Within r²SCAN, SrPd$_{2}$Ag$_{4}$ [No. 139] is found to have a mean Bader effective charge Q$_{B}$ of Sr of 1.41 e, a mean Bader effective charge Q$_{B}$ of Pd of -0.33 e and a mean Bader effective charge Q$_{B}$ of Ag of -0.19 e.
Mg$_{24}$CdZn$_{7}$S$_{32}$ [No. 215] was studied in r2SCANh, where its computed E$_{g}$ equals 4.16 eV.
Within r2SCAN+rVV10, BaLuAgSe$_{2}$S [No. 63] is found to have an electron effective mass along [100] of 0.34 m₀, a b-axis electron effective mass of 0.78 m₀ and an electron mass parallel to the c-axis of 0.94 m₀.
Within N12, CdSnPAs [I212121] (-2% biaxial strain in the (100) plane) is found to have a computed E$_{g}$ of 0.16 eV.
Within r²SCAN, La$_{8}$CuAu$_{2}$ [No. 12] (remark: metallic, and in good metals electrons carry most of the heat) is found to have a Pugh's ratio B/G of 2.22, a compressional wave velocity of 2.73 km s⁻¹, a speed of sound (transverse waves) of 1.45 km s⁻¹, a Debye-averaged speed of sound of 1.62 km s⁻¹, a Θ$_{D}$ of 154 K and a glass limit of κ$_{lat}$ of 0.32 W/m·K.
the cesium zinc chloride CsZn5Cl11 [C2/m, #12] was studied in r2SCAN+rVV10, where its E above hull equals 63 meV per atom, its E$_{coh}$ equals 2.88 eV atom⁻¹ and its mass density equals 3.36 g cm⁻³.
Within AM05, Ru$_{2}$W$_{3}$CN$_{4}$ [No. 156] is found to have a DOS near E$_{F}$ (about ±0.2 eV) of 0.610 states/eV per atom, a degree of spin polarisation around E$_{F}$ of 1.55 % and a largest local magnetic moment (spin contribution) of 0.117 μB.
Within r²SCAN, AgB$_{3}$O$_{5}$ [No. 33] is found to have an electron effective mass of 0.95 m₀.
Within r2SCAN+U, CuGa$_{3}$O$_{6}$ [No. 8] is found to have a largest atom-resolved magnetic moment of 1.02 μB, a magnetisation μ$_{0M}$ of 0.00 T and an energy of the lowest non-ferromagnetic order relative to the ferromagnetic state of -5 meV per magnetic atom.
Within PET-OMAD, anharmonic (SCPH), on a structure that the potential relaxed and DFT didn't, ordered AlAs$_{0.5}$P$_{0.5}$ [No. 122] (temperature: 300) is found to have a static ω$_{min}$ in the supercell (SCPH, ML potential, T = 300 K) of 56 cm^-1, a lowest static phonon frequency among unit-cell-doubling modes at 300 K from SCPH using a machine-learning interatomic potential of 75 cm^-1, a static-limit frequency of the softest q = 0 optical phonon (if polar) at 300 K from SCPH with a machine-learned force field of 100 cm^-1, a SCPH anharmonicity parameter σ at T = 300 K with quantum nuclear motion, using a machine-learning interatomic potential of 0.19, a F$_{vib}$(300 K, SCPH, MLIP) of 11.9 meV per atom and a lowest temperature of dynamical stability from SCPH with an MLIP of 0.0 K.
ordered Hg$_{0.5}$Zn$_{0.5}$Se [No. 31] (T = 300 K) was studied in r2SCAN+rVV10, where its median speed of the phonons responsible for heat conduction along the hardest heat-flow direction equals 0.90 km s⁻¹ and its median phonon lifetime (heat-carrying modes, minimum-κ direction) equals 4.9 ps.
CsRb3K2As2 [P3m1] (-2% uniaxial strain along [0001]) was studied in SevenNet-0 (machine-learned potential), where its softest optical mode frequency at q = 0 (negative if unstable) equals 37.08 cm^-1.
A sheet of Mg2BrI3 [Pm] (1 layer) was studied in HSEsol (remark: doubtful), where its electron effective mass equals 0.39 m₀.
The (001) surface of AuAl8 [I4/mmm] (6.0 Å film) was studied in HSE, where its electron work function equals 4.60 eV.
C$_{2}$H$_{8}$Cl$_{5}$Hg$_{2}$N [No. 14] was studied in r2SCAN+rVV10, where its number of 2p electrons per carbon atom in filled states equals 3.2, its C 2p-band center vs. VBM (occupied states) equals -4.64 eV, its number of 3p electrons per chlorine atom in filled states equals 5.6 and its Cl 3p-band center vs. VBM (occupied states) equals -1.63 eV.
Sr$_{2}$Ag$_{2}$Al [No. 43] was studied in r²SCAN, where its Sr 4d projected DOS at the Fermi level (states/eV per Sr atom) equals 0.88, its Ag 4d projected DOS at the Fermi level (states/eV per Ag atom) equals 0.062 and its Al 3p projected DOS at the Fermi level (states/eV per Al atom) equals 1.00.
Mg on Cu's site in Cu2Al2TeSe3 [C2] was studied in HSE (remark: further charges may be stable), where its (+1/-1) defect level above the top of the valence band equals 1.99 eV and its (+1/-1) defect level below the bottom of the conduction band equals 0.10 eV.
Within r2SCAN+rVV10, La$_{3}$MgBi$_{5}$ [No. 193] is found to have an elastic constant C$_{11}$ of 84.4 GPa, an elastic constant C$_{12}$ of 53.6 GPa, an elastic constant C$_{13}$ of 32.2 GPa, an elastic constant C$_{33}$ of 98.6 GPa and an elastic constant C$_{44}$ of 10.9 GPa.
Within PET-OMat-S (machine-learned potential), ordered In$_{0.25}$Ga$_{0.75}$Sb$_{0.5}$As$_{0.5}$ [No. 156] is found to have an enthalpy of formation of -0.19 eV atom⁻¹.
Within r²SCAN, HfPd$_{2}$Au$_{6}$ [No. 12] is found to have an elastic constant C$_{11}$ of 194 GPa, an elastic constant C$_{12}$ of 147 GPa, an elastic constant C$_{13}$ of 131 GPa, an elastic constant C$_{22}$ of 205 GPa, an elastic constant C$_{23}$ of 145 GPa and an elastic constant C$_{33}$ of 198 GPa.
Within r²SCAN, Mg3CoNiAl [F-43m] is found to have a mean atomic volume of 16.0 Å³/atom.
La$_{2}$Pt$_{9}$Ga [No. 65] was studied in r²SCAN, where its lanthanum electric field gradient (V$_{zz}$) equals 15.4 ×10²¹ V/m², its lanthanum electric field gradient (EFG) asymmetry parameter equals 0.19, its modulus of the lanthanum nuclear quadrupole coupling e²Qq/h equals 76.8 MHz, its highest ν$_{NQR}$(La) equals 16.4 MHz, its gallium electric field gradient (V$_{zz}$) equals 8.93 ×10²¹ V/m² and its gallium electric field gradient (EFG) asymmetry parameter equals 0.42.
Within r2SCAN+rVV10 with HSE06 band edges, a face-centered cubic Pt(111) contact on triclinic In$_{4}$Sn$_{3}$O$_{12}$(001) (remark: this method failed a lab check: a barrier's change between two metals on one substrate) is found to have a Φ$_{Bn}$ of 0.46 eV and a Φ$_{Bp}$ of 2.32 eV.
Hg3PdGa2Al3 [P-62m] was studied in r²SCAN, where its elastic modulus C$_{11}$ equals 82.00 GPa, its elastic modulus C$_{12}$ equals 75.87 GPa, its elastic modulus C$_{13}$ equals 65.12 GPa, its elastic modulus C$_{33}$ equals 76.23 GPa and its elastic modulus C$_{44}$ equals -9.52 GPa.